Computed values

Ge3 Pt2 [P63/mmc] was studied in DFT-r2SCAN, where its E_above_hull equals 53 meV per atom, its cohesive energy equals 4.95 eV atom⁻¹, its density of states at the Fermi energy equals 0.33 per eV per atom, its bare electronic specific heat coefficient γ equals 3.90 mJ/(mol K²), its theoretical density equals 11.36 g/cc and its E_form (SOC) equals -0.339 eV atom⁻¹.
Within DFT-r2SCAN, Zr [R-3m] is found to have an E_above_hull of 43 meV per atom, a cohesive energy of 5.65 eV atom⁻¹, a density of states at the Fermi energy of 1.02 per eV per atom, a bare electronic specific heat coefficient γ of 2.40 mJ/(mol K²) and a theoretical density of 6.43 g/cc. In the lab, Zr (P63/mmc) shows a cohesive energy of 6.25 eV per atom (tabulated as surface binding energy, taken equal to cohesive energy) and a Sommerfeld coefficient of 2.8 mJ/(mol K²) (normal state, high-purity sample, low-temperature calorimetry). In the lab, Zr (hcp, P63/mmc) shows a density of 6.506 g/cm³.